LaRuSiN (P4/nmm) was studied in r²SCAN, where its modulus of the ruthenium nuclear quadrupole coupling e²Qq/h equals 135 MHz, its highest zero-field quadrupole resonance frequency of the Ru nuclei equals 40.6 MHz, its principal EFG component Vzz at the Si site equals -0.53 ×10²¹ V/m², its Si quadrupolar asymmetry parameter ηQ equals 0.00, its principal EFG component Vzz at the N site equals -1.00 ×10²¹ V/m² and its N quadrupolar asymmetry parameter ηQ equals 0.00.
Within r²SCAN+rVV10, C₂H₈INS (P2₁/c) is found to have a modulus of the sulfur nuclear quadrupole coupling e²Qq/h of 39.3 MHz, a highest zero-field quadrupole resonance frequency of the S nuclei of 21.1 MHz, a principal EFG component Vzz at the I site of 7.99 ×10²¹ V/m², an I quadrupolar asymmetry parameter ηQ of 0.80, a modulus of the iodine nuclear quadrupole coupling e²Qq/h of 133 MHz and a highest zero-field quadrupole resonance frequency of the I nuclei of 36.3 MHz.